## rhombohedral bismuth indium oxide BiInO3 (space group R3c, no. 161)
r²SCAN+D3(BJ) results
volume of the unit cell (hexagonal axes): 428.3 Å³
number of atoms in the cell: 30

## rhombohedral cobalt oxide CoO (space group R3m, no. 160)
rigid-ion Morse (force field) results
unit cell volume (hexagonal axes, Z = 3): 72.07 Å³

## Mn3V2O8 (space group C2/m)
r²SCAN+U results
volume of the unit cell (26 atoms): 281.3 Å³

## HfZr2GeSi2N8 (space group Pm)
PET-OMat-S+D3(BJ) (machine-learned potential) results
unit-cell volume (Z = 1): 194.3 Å³